Q: What does DFT-r2SCAN give for Bi1 Li1 O6 Sr3 (C2/c)?
A: The electron effective mass along b is 0.52 m_e, the electron effective mass along a direction 2° from [001] is 0.55 m_e and the electron effective mass at 2° from the normal to the bc plane is 0.57 m_e.